First-principles data

We ran r2SCAN with HSE06 band edges on a Cl-for-O substitution (Cl_O) in rooseveltite (BiAsO4) (site 4e at 0.16 0.5 0.24, in the growth that favours it most) and found that its formation energy with Fermi level in mid gap is 1.54 eV. We ran r2SCAN+D4 on the (0001) surface of TiHg2 (P6/mmm) and found that its surface energy is 1.0 J/m2.